{"compound": "EuBi2O4I", "space_group": "P4/mmm", "system": "at 300 K", "method": "r²SCAN", "a-axis lattice thermal conductivity [W/mK]": 9.0, "κ_ph ∥ b [W/mK]": 9.0, "lattice part of the thermal conductivity along c [W/mK]": 1.4}
{"compound": "V₆RhSn", "space_group": "Pm3̄, No. 200", "system": "Sn-119 Mossbauer data", "method": "r²SCAN", "isomer shift at Sn nuclei (CaSnO₃ or SnO₂ standard) [mm/s]": 1.50, "electric quadrupole splitting at the tin nucleus [mm/s]": -0.03, "principal component of the electric field gradient at the tin site [×10²¹ V/m²]": 0.32, "η_Q(Sn)": 0.00}
{"compound": "NaTaO₃", "space_group": "R3̄, No. 148", "method": "r²SCAN", "lowest zone-centre optic mode frequency (negative when imaginary) [1/cm]": 116.7, "direction-averaged lattice contribution to the thermal conductivity at 300 K [W/mK]": 5.450, "lattice thermal conductivity perpendicular to the c axis at 300 K [W/mK]": 6.799, "directionally averaged lattice thermal conductivity at 300 K without isotope scattering [W/mK]": 5.452}
{"compound": "gamma′-TiCo₃", "system": "+3% (110) biaxial strain", "method": "GGA-PBEsol", "average Fermi velocity [10⁵ m/s]": 2.283, "spin polarization near the Fermi level [%]": -70.35, "largest local spin magnetic moment μ_spin [Bohr magnetons]": 1.137, "E(ε) − E(0) [meV per atom]": 21.11, "average in-plane normal stress (+ tensile, − compressive) [GPa]": 10.72}
{"compound": "HoPS", "space_group": "Pnma, No. 62", "method": "r²SCAN", "highest polar LO phonon frequency [1/cm]": 395}
{"compound": "Ag₂Au₅Zn₂In", "space_group": "P4/mbm, No. 127", "method": "r²SCAN", "D(E_F) with spin-orbit interaction [per eV per atom]": 0.29}
{"compound": "Y₂AgP₂O", "space_group": "C2/m, No. 12", "method": "HSE06+SOC", "undoped conductivity-to-relaxation-time ratio in the third most conductive principal direction at 300 K [×10¹⁸ per Ω m s]": 0.0023, "undoped conductivity-to-relaxation-time ratio in the third most conductive principal direction at 600 K [×10¹⁸ per Ω m s]": 0.16, "undoped conductivity-to-relaxation-time ratio in the third most conductive principal direction at 900 K [×10¹⁸ per Ω m s]": 0.79}
{"compound": "Cu₃Al", "space_group": "R3̄m, No. 166", "method": "r²SCAN", "11 component of the elastic stiffness tensor in Voigt notation [GPa]": 266, "12 component of the elastic stiffness tensor in Voigt notation [GPa]": 110, "13 component of the elastic stiffness tensor in Voigt notation [GPa]": 67.8, "33 component of the elastic stiffness tensor in Voigt notation [GPa]": 293, "44 component of the elastic stiffness tensor in Voigt notation [GPa]": 42.7, "14 component of the elastic stiffness tensor in Voigt notation [GPa]": -58.3}
{"compound": "Ag(111) on top of GeO₂(0001) (quartz type)", "method": "r2SCAN+rVV10", "film–substrate separation [Å]": 3.04}
{"compound": "RhIn2", "space_group": "Fm-3m", "method": "HSE", "formation enthalpy [eV/atom]": -0.4}
{"compound": "NaClO₄·2H₂O", "space_group": "P1̄, No. 2", "method": "r2SCAN+rVV10 and r2SCAN", "Fröhlich α (electrons)": 3.73, "electron polaron binding energy E_p [meV]": 193, "electron polaron effective mass [m_0]": 1.3, "hole Fröhlich parameter α_h": 18.0, "effective longitudinal optical phonon frequency [meV]": 49}
{"compound": "SrTiN₂", "space_group": "P4/nmm, No. 129", "system": "Li_{Sr}", "method": "r2SCAN with HSE06 band edges", "E(0/−1) - E_VBM [eV]": 0.01, "E_CBM - E(0/−1) [eV]": 1.94}
{"compound": "Cu2B2SeS3", "space_group": "C2", "system": "Si on B's site", "method": "r2SCAN with HSE06 band edges", "no-phonon line energy for hole trapping by the defect in charge state -1 [eV]": 1.90, "structural relaxation energy after a defect of charge -1 captures a hole [eV]": 0.43, "average phonon energy for hole capture in charge state -1 [meV]": 29, "lower bound on the electron–phonon coupling strength (Huang–Rhys S) for hole capture at defect charge -1": 14.8, "classical barrier for nonradiative hole capture in charge state -1 [eV]": 1.24, "emission maximum assuming radiative hole capture by a center of charge -1 [eV]": 1.46}
{"compound": "ordered Hg₀.₅Zn₀.₅Te", "space_group": "Cm, No. 8", "method": "HSE06+SOC", "intrinsic σ/τ at 600 K [×10¹⁸ per Ω m s]": 0.0021, "intrinsic σ/τ at 900 K [×10¹⁸ per Ω m s]": 0.041}
{"compound": "Cd₅OTe₄", "space_group": "I4̄m2, No. 119", "method": "r²SCAN", "formation enthalpy [eV/atom]": -0.6}
{"compound": "C6H6S6", "space_group": "P21/c", "method": "r2SCAN+rVV10", "computed band-gap energy [eV]": 2.5}
{"compound": "Li2TlCrBr6", "space_group": "R3", "method": "r2SCAN+U+rVV10", "computed band-gap energy [eV]": 1.5}
{"compound": "GeS₂", "space_group": "P4₂/nmc, No. 137", "system": "holes in the valence band", "method": "HSE06+SOC", "maximum S²σ/τ at 300 K [×10¹⁰ W/(m K² s)]": 35, "maximum S²σ/τ at 600 K [×10¹⁰ W/(m K² s)]": 70, "maximum S²σ/τ at 900 K [×10¹⁰ W/(m K² s)]": 95}
{"compound": "tetragonal Zn₂TiO₄", "system": "F_{O}, 8d site (0.02, 0.26, 0.25)", "method": "r2SCAN with HSE06 band edges", "remark": "further charges may be stable", "emission linewidth at 300 K for hole capture by the 0 charge state [eV]": 0.60}
{"compound": "Tl₂Ca₃Cl₈", "space_group": "C2/m, No. 12", "method": "r2SCAN shifted to the HSE06 gap+SOC", "long-wavelength refractive index": 1.74, "high-frequency relative permittivity": 3.03, "refractive index at a wavelength of 589 nm": 1.78, "long-wavelength refractive-index anisotropy": 0.019, "optical birefringence at 589 nm": 0.022, "Abbe value": 29}
{"compound": "Cu2CdSnSe3Te", "space_group": "Cm", "method": "GGA-PBEsol", "formation enthalpy [eV/atom]": -0.3}
{"compound": "ordered CdTe₀.₈₇₅Se₀.₁₂₅", "space_group": "F4̄3m, No. 216", "method": "r2SCAN+rVV10", "11 component of the elastic stiffness tensor in Voigt notation [GPa]": 54.3, "12 component of the elastic stiffness tensor in Voigt notation [GPa]": 38.5, "44 component of the elastic stiffness tensor in Voigt notation [GPa]": 19.6}
{"compound": "EuTiSbO₆", "space_group": "P312, No. 149", "method": "r²SCAN", "density of states effective mass for electrons [m_0]": 7.2, "effective conduction band density of states (300 K) [cm⁻³]": 4.9e+20, "energy difference from the first conduction band to the next with the same spin [eV]": 2.61, "spin splitting between the conduction band edges [eV]": 2.62, "m_h* [m_0]": 5.0, "m_dh* [m_0]": 4.6}
{"compound": "HfZr₂CrC₄", "space_group": "P1, No. 1", "system": "Cm site ordering", "method": "r²SCAN", "computed band-gap energy [eV]": 0.0}
{"compound": "AuN₂Te", "space_group": "P1̄, No. 2", "method": "HSE06+D3(BJ)", "computed band-gap energy [eV]": 1.5}
{"compound": "Ta₃Mn₄Ga", "space_group": "P4/mmm, No. 123", "method": "r²SCAN", "principal component of the electric field gradient at the gallium site [×10²¹ V/m²]": -3.15, "η_Q(Ga)": 0.00, "absolute value of the nuclear quadrupole coupling constant of gallium [MHz]": 13.0, "maximum gallium nuclear quadrupole resonance (NQR) frequency [MHz]": 6.51}
{"compound": "CsNa₂LaI₆", "space_group": "R3, No. 146", "method": "LDA+SOC", "remark": "doubtful", "reciprocal of the direction-averaged inverse hole effective mass [m_0]": 1.369}
{"compound": "TiFe₁₄Al", "space_group": "Cmmm, No. 65", "method": "r2SCAN+SOC", "spin magnetization [T]": 2.05}
{"compound": "La(OH)2I", "space_group": "P21/m", "method": "r²SCAN", "computed band-gap energy [eV]": 3.4}
{"compound": "MgZrRu₄", "space_group": "F4̄3m, No. 216", "system": "+1% (001) biaxial strain", "method": "HSE", "remark": "without LO-TO splitting", "highest optical phonon frequency at Γ [1/cm]": 309}
{"compound": "Ba₂Ag₂HfSe₅", "space_group": "C2/m, No. 12", "method": "r2SCAN+rVV10", "K_0 [GPa]": 58}
{"compound": "Bi2Ga2Al2O9", "space_group": "Pbam", "method": "HSEsol", "formation enthalpy [eV/atom]": -2.2}